[r2SCAN] Ir3SrZn2 (space group P6/mmm): ρλ along the worst axis = 14.5 ×10⁻¹⁶ Ω m², current spin polarisation P = 17 %
[r²SCAN+rVV10] C22H30MnN12O8 (space group P-1): average Bader charge of Mn = 1.57 e, average Bader charge of C = 0.59 e, average Bader charge of O = -1.26 e, average Bader charge of N = -0.93 e, average Bader charge of H = 0.23 e